Computed values

PBE gives Co2HfSi2 in No. 139 a unit cell volume of 133.5 Å³ and a number of atoms in the cell of 10.

r2SCAN predicts that Sc3CoGa3Ge2 in No. 189 has a unit cell volume (Z = 1) of 149.9 Å³ and a volume per atom of 16.66 Å³.